N12 gives a neutral vacant S site (next to 1 Mo and 2 V) in a sheet of MoVS<sub>4</sub> (pure-element reservoirs, 36-atom supercell) (remark: doubtful: it includes the strain energy of another functional's geometry) a ΔE<sub>f</sub> of 1.57 eV.

SG4 gives Rh<sub>5</sub>Ag (space group P4/mmm) (external pressure of 4 GPa) a mean atomic volume of 13.8 Å³/atom.

r²SCAN predicts that ZrSn<sub>2</sub> (space group Fddd) has a C44 of 38.0 GPa, a C55 of 56.6 GPa and a C66 of 62.9 GPa.

r²SCAN gives Ta<sub>6</sub>IrAu (space group Pm-3) an enthalpy of formation of -0.30 eV atom⁻¹.